First-principles data

At the DFT-r2SCAN level, Mn2Ni3Ga (space group P-3m1) shows a Mn 3d partial density of states at the Fermi level per eV per Mn atom of 0.23, a Ni 3d partial density of states at the Fermi level per eV per Ni atom of 1.01, a Ga 4s partial density of states at the Fermi level per eV per Ga atom of 0.050 and a Ga 4p partial density of states at the Fermi level per eV per Ga atom of 0.42. At the DFT-r2SCAN level, Cu5Au (space group Cmmm) shows a (ρλ)_max (worst transport axis) of 8.74 ×10⁻¹⁶ Ω m². At the DFT-r2SCAN level, Y3Ni2PdAl3 (space group P-62m) shows a modulus of rigidity of 32.4 GPa, an E of 87.7 GPa, a Poisson's ratio of 0.35, a theoretical density of 5.63 g/cm^3, a bulk modulus under hydrostatic loading of 99.1 GPa and an elastic anisotropy index Aᵁ of 2.3. At the DFT-r2SCAN level, Sc5Al2As (space group I4/mcm) shows a bulk modulus of 74 GPa. According to DFT-r2SCAN, changoite (Na2Zn(SO4)2·4H2O) has a position of the strongest infrared absorption band of 3510 cm-1, an integrated intensity of the strongest infrared absorption band of 2190 km/mol, a total infrared absorption intensity of 19488 km/mol and a highest polar LO phonon frequency of 3540 cm-1. According to r²SCAN + SOC, SrNbO2N (space group Ima2) (remark: The undoped crystal's own electrons and holes change the coefficient by 10 μV/K or more up to 10¹⁹ per cm³ at 900 K, and the second set's often at heavier doping and lower temperature too. Those values hang on the gap, and on giving electrons and holes the same relaxation time. r2SCAN usually makes a gap too narrow. HSE06 gives these bands a gap of 1.37 eV) has a S (undoped, τ ∝ 1/DOS, 600 K) of -549 μV K⁻¹ and a S (undoped, τ ∝ 1/DOS, 900 K) of -359 μV K⁻¹. According to r²SCAN+rVV10, Al3Sc (111) on top of HfSiO4 (101) (remark: this method failed its lab check) has an interfacial work of separation of 1.03 J m⁻², a work of adhesion W_ad (at most 2γ_metal) of 1.03 J m⁻² and an equilibrium wetting angle θ_eq of 108 °. According to r²SCAN+D3(BJ), Sn2PtS4Se2 (space group C2/m) ((100)-plane biaxial strain: +0.5%) has a lowest zone-center optical phonon frequency (negative if imaginary) of 56.73 cm-1.